At the r2SCAN level, Ir3Ag4Cu (P2/m, #10) shows an Ir-site bond length averaged over the 12 nearest neighbours of 2.815 Å.